Within hybrid DFT (HSE06), cesium borohydride in F-43m is found to have a calculated minimum direct band gap of 6.86 eV.